Computed values

| crystal | space group | method | result |
|---|---|---|---|
| rhombohedral PtP2S6 | R3 | r2SCAN+rVV10 | electron mass (in the ab plane) 1.1 m_e; electron mass (along c) 5.4 m_e |
| monoclinic CsNpBr6 | C2/c | r2SCAN+rVV10 | electron mass (at 13° from [101]) 3.0 m_e; electron mass (along b) 3.1 m_e; electron mass (at 23° from [10−1]) 9.1 m_e |
| hexagonal K3EuSi2O7 | P6_3/mmc | r2SCAN meta-GGA | electron mass (in the ab plane) 9.8 m_e; electron mass (along c) 16 m_e |
| trigonal Cs3CaSn2F9 | P-3m1 | r2SCAN meta-GGA | electron mass (in the ab plane) 1.5 m_e; electron mass (along c) 1.3 m_e |
| orthorhombic SrGe2B2O8 | Pnma | r2SCAN meta-GGA | electron mass (along b) 0.51 m_e; electron mass (along c) 0.53 m_e; electron mass (along a) 0.57 m_e |
| orthorhombic Rb3CuCl5 | Ibam | r2SCAN+rVV10 | electron mass (along c) 35 m_e; electron mass (along a) 39 m_e |
| orthorhombic barium iodide | - | r2SCAN+rVV10 | electron mass (along c) 0.53 m_e; electron mass (along a) 0.54 m_e; electron mass (along b) 0.67 m_e |
| tetragonal Na2MgB4N4H20 | I4_1/a | r2SCAN meta-GGA | electron mass (in the ab plane) 1.6 m_e; electron mass (along c) 0.87 m_e |
| rhombohedral CaMn(CO3)2 | R-3 | r2SCAN+U | electron mass (in the ab plane) 1.4 m_e; electron mass (along c) 3.0 m_e |
| rhombohedral Ca2CuO2I | R-3m | r2SCAN meta-GGA | electron mass (in the ab plane) 0.90 m_e; electron mass (along c) 2.6 m_e |
| Ba3TmRu2O9 | P63/mmc | r2SCAN meta-GGA | electron mass (in the ab plane) 6.6 m_e |
| tetragonal GdBiCu2O2Se2 | P4mm | r2SCAN meta-GGA | electron mass (in the ab plane) 0.17 m_e; electron mass (along c) 0.56 m_e |